Calculated properties

Rb$_{2}$Ag$_{2}$NpTe$_{4}$ in No. 12; r2SCAN+rVV10; distance to the convex hull: 0.0 meV per atom; cohesive energy per atom: 3.49 eV/atom; density: 6.34 g/cm³; formation enthalpy with spin-orbit coupling: -0.931 eV/atom
SrN$_{2}$Br$_{2}$ in No. 12; r2SCAN+rVV10; distance to the convex hull: 49 meV per atom; cohesive energy per atom: 4.32 eV/atom; density: 2.83 g/cm³
NaGdCu$_{6}$O$_{8}$ in No. 200; r2SCAN; distance to the convex hull: 17 meV per atom; cohesive energy per atom: 4.50 eV/atom; density: 6.72 g/cm³
Li$_{2}$(NH$_{3}$BH$_{3}$)(BH$_{4}$)$_{2}$ in No. 62; r2SCAN; distance to the convex hull: 18 meV per atom; cohesive energy per atom: 3.30 eV/atom; density: 0.79 g/cm³
Na$_{2}$ErScTe$_{4}$ in No. 10; r2SCAN+rVV10 (remark: 4f levels left out); distance to the convex hull: 5 meV per atom; density: 5.41 g/cm³; formation enthalpy with spin-orbit coupling: -1.462 eV/atom